Nb12MoSn3 (space group No. 47) / r²SCAN / convex hull distance ΔE_hull 0.0 meV atom⁻¹ / E_coh per atom 5.98 eV/atom / D(EF) 0.82 per eV per atom / unrenormalized Sommerfeld coefficient γ0 31.0 mJ/(mol K²) / density ρ 8.85 g/cc / formation enthalpy with spin-orbit coupling -0.194 eV/atom
Mg4Pt3AuSb4 (space group No. 215) / PBEsol / orientation-averaged linear thermal expansion coefficient αL(300 K) 11.78 ppm/°C / thermodynamic Grüneisen parameter γth at 300 K 1.776 / Cp (300 K) 292.6 J/(mol K) / 298.15 K entropy 441.7 J/(mol K)
a-Si–Mg–Al–O (20.3 at.% Si, 11.5 at.% Mg, 6.5 at.% Al and 61.8 at.% O) / r²SCAN+rVV10 (remark: a learned potential made the glass) / lattice vibrational entropy at 300 K 1.77 k_B per atom / zero-point vibrational energy (ZPVE) 94.6 meV atom⁻¹
Ba2PtFeZn6 (space group Fm-3m) / PBEsol+DMFT / linear specific heat coefficient γ 16.34 mJ/(mol K²)
NiTcO2 (space group No. 12) / r²SCAN+U / convex hull distance ΔE_hull 208 meV atom⁻¹ / D(EF) 0.21 per eV per atom / unrenormalized Sommerfeld coefficient γ0 1.96 mJ/(mol K²) / density ρ 7.06 g/cc
EuAuIn (space group Pnma) / r²SCAN / convex hull distance ΔE_hull 0.0 meV atom⁻¹ / E_coh per atom 3.44 eV/atom / D(EF) 0.60 per eV per atom / unrenormalized Sommerfeld coefficient γ0 4.23 mJ/(mol K²) / density ρ 10.24 g/cc / formation enthalpy with spin-orbit coupling -0.795 eV/atom
Tl2UBr8 (space group No. 12) / r²SCAN+rVV10 / convex hull distance ΔE_hull 79 meV atom⁻¹ / E_coh per atom 3.13 eV/atom / D(EF) 0.18 per eV per atom / unrenormalized Sommerfeld coefficient γ0 4.6 mJ/(mol K²) / density ρ 5.31 g/cc / formation enthalpy with spin-orbit coupling -1.061 eV/atom
LiP2VS6 (space group P2/c) / PBEsol+DMFT (remark: not the ground state) / linear specific heat coefficient γ 72.15 mJ/(mol K²)
Ce2NiBi4 (space group No. 115) / r²SCAN+rVV10 / convex hull distance ΔE_hull 0.0 meV atom⁻¹ / E_coh per atom 4.08 eV/atom / D(EF) 0.48 per eV per atom / unrenormalized Sommerfeld coefficient γ0 7.91 mJ/(mol K²) / density ρ 9.96 g/cc / formation enthalpy with spin-orbit coupling -0.673 eV/atom
Y3Mn2Ru4 (space group P-1) / r²SCAN / convex hull distance ΔE_hull 0.0 meV atom⁻¹ / E_coh per atom 5.19 eV/atom / D(EF) 0.69 per eV per atom / unrenormalized Sommerfeld coefficient γ0 14.58 mJ/(mol K²) / density ρ 8.04 g/cc
BaRh2Si (space group R-3m) / PBEsol+DMFT / linear specific heat coefficient γ 4.580 mJ/(mol K²)
Zn7Al3 (space group No. 12) / r²SCAN / convex hull distance ΔE_hull 40 meV atom⁻¹ / E_coh per atom 2.07 eV/atom / D(EF) 0.28 per eV per atom / unrenormalized Sommerfeld coefficient γ0 6.6 mJ/(mol K²) / density ρ 5.98 g/cc
Pa2RhC2 (space group No. 139) / r²SCAN / convex hull distance ΔE_hull 0.0 meV atom⁻¹ / E_coh per atom 7.39 eV/atom / D(EF) 0.52 per eV per atom / unrenormalized Sommerfeld coefficient γ0 6.10 mJ/(mol K²) / density ρ 12.36 g/cc / formation enthalpy with spin-orbit coupling -0.748 eV/atom
RuCo3CuAl3 (space group No. 99) / PBEsol+DMFT / linear specific heat coefficient γ 84.72 mJ/(mol K²)
Ti3N2 (space group No. 71) / a learned potential, harmonic, on a structure that the potential relaxed and DFT didn't / upper-to-lower edge frequency ratio of the lowest phonon band gap (machine-learning potential, 1 if no gap) 1.44 / ZPE (MLIP) 73.6 meV atom⁻¹ / vibrational entropy at 298 K from a machine-learning potential 77.0 J/(mol K)
GdFe2Si2 (space group No. 139) / PBEsol+DMFT / linear specific heat coefficient γ 13.630 mJ/(mol K²)
TiFeN (space group No. 129) / PBEsol+DMFT / linear specific heat coefficient γ 65.25 mJ/(mol K²)
Pt5GaAl2 (space group No. 55) / r²SCAN / convex hull distance ΔE_hull 21 meV atom⁻¹ / E_coh per atom 5.64 eV/atom / D(EF) 0.32 per eV per atom / unrenormalized Sommerfeld coefficient γ0 6.00 mJ/(mol K²) / density ρ 15.6 g/cc / formation enthalpy with spin-orbit coupling -0.798 eV/atom
Mg4PdAl (space group No. 97) / r²SCAN / convex hull distance ΔE_hull 37 meV atom⁻¹ / E_coh per atom 2.73 eV/atom / D(EF) 0.29 per eV per atom / unrenormalized Sommerfeld coefficient γ0 4.14 mJ/(mol K²) / density ρ 3.27 g/cc
ZrFe4Pd (space group No. 216) / PBEsol+DMFT / linear specific heat coefficient γ 181.80 mJ/(mol K²)
Y6GaP2Se3 (space group C2/m) / r²SCAN / convex hull distance ΔE_hull 24 meV atom⁻¹ / E_coh per atom 5.31 eV/atom / D(EF) 0.27 per eV per atom / unrenormalized Sommerfeld coefficient γ0 7.6 mJ/(mol K²) / density ρ 5.20 g/cc
DyCuOSe (space group No. 129) / r²SCAN / lattice vibrational entropy at 50 K 18.8 J/(mol K) / lattice vibrational entropy at 100 K 51.6 J/(mol K) / lattice vibrational entropy at 200 K 100.8 J/(mol K) / lattice vibrational entropy at 298 K 134.8 J/(mol K) / lattice vibrational entropy at 600 K 200.4 J/(mol K) / lattice vibrational entropy at 1000 K 250.4 J/(mol K)
LiN3 (space group C2/m) / r²SCAN / isochoric molar heat capacity at 50 K 10.0 J/(mol K) / isochoric molar heat capacity at 100 K 32.8 J/(mol K) / isochoric molar heat capacity at 200 K 57.2 J/(mol K) / isochoric molar heat capacity at 298 K 68.0 J/(mol K) / isochoric molar heat capacity at 600 K 83.2 J/(mol K) / isochoric molar heat capacity at 1000 K 91.2 J/(mol K)
TiTa2W3 (space group No. 10) / PBEsol+DMFT / linear specific heat coefficient γ 14.298 mJ/(mol K²)
Ca6Mg2C (space group No. 225) / r²SCAN / lowest optical-branch frequency at the BZ center (negative for an imaginary mode) 46.22 cm⁻¹ / orientation-averaged linear thermal expansion coefficient αL(300 K) 15.90 ppm/°C / thermodynamic Grüneisen parameter γth at 300 K 0.979 / Cp (300 K) 218.43 J/(mol K) / 298.15 K entropy 316.62 J/(mol K)
VCuZn2 (space group No. 123) / r²SCAN / convex hull distance ΔE_hull 0.0 meV atom⁻¹ / E_coh per atom 3.00 eV/atom / D(EF) 0.32 per eV per atom / unrenormalized Sommerfeld coefficient γ0 3.00 mJ/(mol K²) / density ρ 7.73 g/cc
Cr3GeN (space group P-4m2) / r²SCAN / convex hull distance ΔE_hull 54 meV atom⁻¹ / E_coh per atom 4.12 eV/atom / D(EF) 0.66 per eV per atom / unrenormalized Sommerfeld coefficient γ0 7.80 mJ/(mol K²) / density ρ 6.35 g/cc
Zr5Rh2In4 (space group Pbam) / r²SCAN / convex hull distance ΔE_hull 0.0 meV atom⁻¹ / E_coh per atom 5.09 eV/atom / D(EF) 0.27 per eV per atom / unrenormalized Sommerfeld coefficient γ0 7.0 mJ/(mol K²) / density ρ 8.23 g/cc
Ti2MoAl (space group No. 123) / PET-OMAD-S (machine-learned potential) / lowest optical-branch frequency at the BZ center (negative for an imaginary mode) 169.2 cm⁻¹ / orientation-averaged linear thermal expansion coefficient αL(300 K) 8.424 ppm/°C / thermodynamic Grüneisen parameter γth at 300 K 1.395 / Cp (300 K) 91.36 J/(mol K) / 298.15 K entropy 104.52 J/(mol K)
Fe3Si4O12 (space group No. 2) / harmonic phonons (r²SCAN+U+rVV10, with PBEsol+U's Born charges) / ω_upper/ω_lower of the lowest-lying phonon gap (r2SCAN+U, 1 if none) 1.01 / vibrational zero-point energy at the r2SCAN+U level 90.7 meV atom⁻¹ / lattice vibrational entropy at 298 K from r²SCAN+U harmonic phonons 279 J/(mol K) / r2SCAN+U harmonic constant-volume heat capacity at 298 K 310 J/(mol K)
Ni2FePdO6 (space group No. 146) / r²SCAN+U / convex hull distance ΔE_hull 55 meV atom⁻¹ / D(EF) 0.21 per eV per atom / unrenormalized Sommerfeld coefficient γ0 4.9 mJ/(mol K²) / density ρ 6.22 g/cc
RbLiSnSb2 (space group No. 119) / r²SCAN+rVV10 / convex hull distance ΔE_hull 0.0 meV atom⁻¹ / E_coh per atom 2.76 eV/atom / D(EF) 0.017 per eV per atom / unrenormalized Sommerfeld coefficient γ0 0.20 mJ/(mol K²) / density ρ 4.81 g/cc / formation enthalpy with spin-orbit coupling -0.461 eV/atom